DFT results

Calculations on hexagonal Al3Hf5C in P6_3/mcm with r2SCAN yield a modulus of rigidity (G) of 82 GPa and an elastic modulus (E) of 202 GPa.
Calculations on double perovskite NbInCa2O6 with B3LYP yield an E_form of -2.87 eV per atom.
Calculations on a copper interstitial in orthorhombic FeDy2N3 in Immm with r2SCAN (remark: may include the filling of a band) yield a binding energy (BE) of one additional Cu atom of -3.96 eV.
Calculations on Zr3Se4Te2 in P-3m1 with rVV10 yield a bulk modulus B_0 of 32 GPa.
Calculations on orthorhombic Sn3Ag3Y3SrBa2 in Imm2 ((100) in-plane biaxial strain of +1%) with r2SCAN yield a density of electronic states g(E) within roughly 0.4 eV on either side of the Fermi level of 0.525 states/eV per atom, an E(ε) − E(0) of 1.093 meV atom⁻¹ and a direction-averaged in-plane stress σ_ip (positive for tension) of 0.639 GPa.
With r²SCAN-L, we obtain for a neutral silicon vacancy (site 5 of 5) in trigonal NiCo2TiSi5 in P3m1 (36 atoms/cell) a density of electronic states g(E) within roughly 0.4 eV on either side of the Fermi level of 0.376 states/eV per atom.
Calculations on amorphous Si83Ca17 oxynitride with 5% N with r²SCAN+rVV10 (remark: a learned potential made the glass) yield an average Born effective charge of Ca of 2.34 e, an average Born effective charge of N of -1.99 e, an average Born effective charge of O of -1.68 e and an average Born effective charge of Si of 3.18 e.
Calculations on rhombohedral RhTi3Zr2 in R-3m with r2SCAN yield a NN Ti–Rh separation of 2.58 Å and a shortest Zr–Zr bond length of 2.99 Å.